Computed values

CsCl-type RhIn (Pm-3m) (at 300 K) was studied in DFT-r2SCAN, where its median mean free path (MFP) of heat-conducting phonons equals 10 nm, its median group velocity of heat-carrying phonons equals 2.0 km/s and its median phonon lifetime (heat-carrying modes) equals 5.3 ps.